First-principles data

Mg$_4$YNbO$_8$ (space group No. 82); PBE; unit cell volume: 406.5 Å³; number of atoms in the cell: 28; volume per atom: 14.52 Å³
BePr3PSe4 (space group P-43m); PET-OMat-S (machine-learned potential); unit cell volume: 252.5 Å³; number of formula units Z: 1
AuGaNI (space group No. 160); r²SCAN+D3(BJ); unit cell volume (hexagonal axes): 253.6 Å³; number of atoms in the cell: 12
NaHoSe$_2$ (space group No. 166); r²SCAN+rVV10; unit cell volume (hexagonal axes): 297.4 Å³; number of atoms in the cell: 12